| Compound | Space group | Method | Result |
|---|---|---|---|
| Nowotny–Juza LiCdAs | - | GGA-PBEsol | volume of the conventional unit cell 243.0 Å³; number of atoms in the cell 12 |
| La17Se24 | P1 | r²SCAN | volume of the conventional unit cell 1134 Å³; number of atoms in the cell 41 |
| C32H34N2O2S2 | P-1 | r²SCAN+D3(BJ) | volume of the conventional unit cell 645.1 Å³; number of atoms in the cell 72 |
| MgHf3Fe8 | R3m | r²SCAN | volume of the conventional unit cell (hexagonal axes) 513.7 Å³; number of formula units Z 3; volume per atom 14.27 Å³ |
| Cr2Si5O12 | F222 | r²SCAN+U | volume of the conventional unit cell 1041 Å³; number of formula units Z 4; volume per atom 13.70 Å³ |
| CeIr3B | Pm-3m | LDA | volume of the conventional unit cell 73.55 Å³; number of formula units Z 1 |
| CaAgMnF6 | C2/c | PBE+U | volume of the conventional unit cell 541.1 Å³; number of atoms in the cell 36 |
| Sr3Ni4In4 | I-43m | LDA | volume of the conventional unit cell 464.4 Å³; number of atoms in the cell 22 |